DFT results

Within r2SCAN, Sc3PS2 (P-3m1) is found to have an interband contribution to ε2 at 0.5 eV of 2.8, an interband contribution to ε2 at 0.75 eV of 1.4, an interband contribution to ε2 at 1 eV of 1.1, an interband contribution to ε2 at 1.25 eV of 0.98, an interband contribution to ε2 at 1.5 eV of 1.1 and an interband contribution to ε2 at 2 eV of 2.0.

Within r2SCAN, ordered Zr₁.₅Ti₀.₅Bi (Immm, no. 71) is found to have a n(Bi 6p) per atom summed over filled states of 3.6 and an occupied Bi 6p band centre relative to EF of -3.75 eV.